DFT results

compound  space group  system  functional  remark  result
triclinic NaGdCl₄  P-1  -  r2SCAN+rVV10  -  mean Na Bader volume 9.5 Å3; mean Gd Bader volume 16.1 Å3; mean Cl Bader volume 30.8 Å3
monoclinic Ca₄RhN  C2/c  -  r2SCAN meta-GGA  -  electronic density of states at the Fermi level N(E_F) 0.41 per eV per atom
triclinic Cr₅(PO₄)₄  P-1  -  r2SCAN+U  -  elastic modulus c45 1.3 GPa; elastic modulus c46 -6.4 GPa; elastic modulus c56 5.2 GPa
4H SiC(10-10) with a rhombohedral CuCrO₂(11-20) overlayer  -  -  r2SCAN+rVV10  -  W_sep 2.26 J/m^2; shortest film–substrate distance 1.66 Å; dipole potential step across the interface -0.930 eV
tetragonal Ca₂Pt₃CuSi₄  P-4m2  -  r2SCAN meta-GGA  -  real dielectric function ε_1(633 nm) -11; Im(ε) at 633 nm 12
tetragonal Y₂Pt₃GaSi₄  P-4m2  -  r2SCAN meta-GGA  -  4p orbital population per Ga atom (occupied states) 2.3; E_F-referenced center of mass of the occupied Ga 4p partial DOS -4.97 eV; 3p orbital population per Si atom (occupied states) 2.9; E_F-referenced center of mass of the occupied Si 3p partial DOS -4.41 eV
monoclinic CaTb₂Se₄  P2/m  -  G₀W₀@r2SCAN  4f levels left out  computed fundamental band gap from G₀W₀ 2.55 eV
orthorhombic KCa₂TaO₅  Immm  -  r2SCAN+D3(BJ)-ATM  doubtful  hole effective mass (harmonic mean over directions) 2.013 mₑ
monoclinic Tl₂Te₃ (dithallium tritelluride)  C2/c  -  r2SCAN + spin-orbit coupling  The undoped crystal's own electrons and holes change the coefficient by 10 μV/K or more up to 10¹⁸ per cm³ at 600 K and up to 10¹⁹ at 900 K, and the second set's often at heavier doping and lower temperature too. Those values, of which some even have their sign reversed, hang on the gap, and on giving electrons and holes the same relaxation time. r2SCAN usually makes a gap too narrow. HSE06 gives these bands a gap of 0.68 eV  300 K undoped thermopower along the axis of third-highest σ 452 μV K⁻¹; 600 K undoped thermopower along the axis of third-highest σ 108 μV K⁻¹; 900 K undoped thermopower along the axis of third-highest σ -205 μV K⁻¹
Co6BGa2  P-62m  spins ferromagnetic  r2SCAN meta-GGA  -  density of states within about 0.2 eV of the Fermi energy 0.967 states/eV per atom; spin polarisation near the Fermi level -77.65 %; highest spin magnetic moment among all atomic sites 1.627 Bohr magnetons
triclinic Sr₄Hf₃IrO₁₂  P-1  -  r2SCAN meta-GGA  -  saturation magnetic polarisation J_s 0.044 T; Fermi-level spin polarization -100 %
tetragonal Sr₅Si₃H  I4/mcm  -  r2SCAN meta-GGA  -  ω_p 1.02 eV; Fermi velocity v_F (rms) 1.60 ×10⁵ m/s; electrical resistivity times electron MFP 81.7 ×10⁻¹⁶ Ω m²; ω_p,min 0.92 eV; largest principal plasma frequency 1.20 eV; resistivity–mean free path product along the best axis 56.1 ×10⁻¹⁶ Ω m²
rhombohedral ScBr₃ (scandium tribromide)  R-3  -  r2SCAN+rVV10  -  root-mean-square displacement of Sc along one axis at 298 K 0.132 Å; root-mean-square displacement of Br along one axis at 298 K 0.147 Å
monoclinic MgGa₂GeO₆  C2/c  -  r2SCAN meta-GGA  -  m_e* 0.36 mₑ
Sr6CoRu2O12  C2/m  at 300 K  r2SCAN+U  -  κ_L,a 2.9 W/(m·K); κ_L along b 3.4 W/(m·K); phonon thermal conductivity parallel to c 3.1 W/(m·K)
monoclinic Gd₂Re₃B₆  C2/c  -  r2SCAN meta-GGA  -  average Gd Bader charge 1.55 e; average Re Bader charge 0.17 e; average B Bader charge -0.60 e